We ran r²SCAN on tetragonal PdO in #131 and found that its cell volume V is 50.17 Å³ and its number of formula units Z is 2.